First-principles data

Task: estimate the DFT (LDA) result for Ni₃S₂ (space group #155).
Answer: unit cell volume (hexagonal axes, 15 atoms) 186.0 Å³ and volume per atom 12.40 Å³

Task: estimate the DFT (PBEsol) result for AlAgCuTa (space group #216).
Answer: cell volume V 243.6 Å³ and number of formula units Z 4

Q: What does AM05 give for AuCu3-type In₃Tm?
A: The unit cell volume is 93.16 Å³, the number of atoms in the cell is 4 and the volume per atom is 23.29 Å³.

Task: estimate the Stillinger-Weber (force field) result for Cd₃HgS₄ (space group #160).
Answer: cell volume (hexagonal axes) 597.8 Å³ and number of formula units Z 3

Q: What does MACE-MPA-0 (machine-learned potential) give for ZrRu₂CaO₆ (space group #155)?
A: The volume of the conventional unit cell (hexagonal axes, Z = 3) is 338.4 Å³ and the volume per atom is 11.28 Å³.

Task: estimate the PET-OMAD-S (machine-learned potential) result for Ge₅CdSe₄Te₂ (space group #25).
Answer: volume of the conventional unit cell 278.9 Å³, number of formula units Z 1 and volume per atom 23.24 Å³

Task: estimate the DFT (r2SCAN) result for Cd₃IrLa₃ (space group #227).
Answer: volume of the unit cell (Z = 16) 3177 Å³

Q: What does DFT (LDA) give for Hg₃MgSeTe₂S (space group #6)?
A: The conventional cell volume (8 atoms) is 233.2 Å³ and the volume per atom is 29.14 Å³.

Q: What does hybrid DFT (HSE06) give for Zr8O2N3 (space group C2/m)?
A: The cell volume V is 380.6 Å³ and the number of formula units Z is 2.

Q: What does SevenNet-0 (machine-learned potential) give for Pd₂LaCaAs₂ (space group #164)?
A: The conventional cell volume is 133.0 Å³ and the number of atoms in the cell is 6.

Q: What does SevenNet-0 (machine-learned potential) give for Ba3HfO5 (space group I4/mcm)?
A: The volume of the conventional unit cell is 699.4 Å³ and the number of formula units Z is 4.

Q: What does PBEsol+D3(BJ) give for PbCdS2 (space group R-3m)?
A: The volume of the conventional unit cell (hexagonal axes) is 260.2 Å³ and the number of atoms in the cell is 12.

Q: What does r²SCAN+SOC give for AgPdZr (space group #107)?
A: The unit cell volume is 107.8 Å³ and the number of formula units Z is 2.

Task: estimate the DFT (r2SCAN) result for BaMoSe3 (space group P63/mmc).
Answer: cell volume V 262.9 Å³, number of atoms in the cell 10 and volume per atom 26.29 Å³

Task: estimate the DFT (PBEsol) result for ZnRu₂Mo (space group #225).
Answer: cell volume V 220.7 Å³ and number of formula units Z 4

Q: What does r²SCAN+rVV10 give for alpha-Li₃BO₃?
A: The volume of the unit cell (28 atoms) is 238.0 Å³.